Simulation summary

- LaOBr(001) [P4/nmm] on top of TiAl(110) [P4/mmm]: r2SCAN+rVV10 (remark: this method missed its lab check) static dielectric constant ε_⊥ of the film perpendicular to its plane 11.1
- Al2O3(100) [C2/m] on top of Au(100) [Fm-3m]: r2SCAN+rVV10 (remark: this method missed its lab check) static dielectric constant ε_⊥ of the film perpendicular to its plane 8.12